Compound	Space group	Theory	Remark	Total magnetic moment [μB/formula unit]
Cs3RbMo2O8	P-3m1	hybrid DFT (HSE06)	-	0.00
Sn3Ta7O20	C2/c	DFT (PBEsol)	-	0.00
TiAl3-type VPd3	-	BEEF-vdW	other calculations of this phase find no net moment	0.69
MnPd4Pt	C2/m	mTASK	-	0.00
CuTi3PS4	P2/m	DFT (r2SCAN)	the magnetic order is undecided	0.30
Co10NiPtAl4	Imm2	WC	another spin order may be lower	12.84
Sc3VO6	Ia-3	r²SCAN+U	-	0.00
MgMn2GeO6	R3	M06-SX	another spin order may be lower	2.0
Zn4Se3S	P-43m	hybrid DFT (HSE06)	-	0.00
NdOI	P4/nmm	PBEsol+SOC	other calculations of this phase find no net moment	2.96
In3Ga3As2Se6	P2	r²SCAN+rVV10	-	0.00
HfTaSe4	C2/m	vdW-DF-cx	-	0.00
Sr8Rh5	Pm-3m	DFT (r2SCAN)	-	0.00
Rb4Li4Cu2Ga2Se5S3	C2	DFT (r2SCAN)	-	0.00
CdCl2-type cobalt(II) chloride	-	r²SCAN+rVV10	other calculations of this phase find no net moment	3.0
geikielite (magnesium titanate)	R-3	r²SCAN+U	-	0.00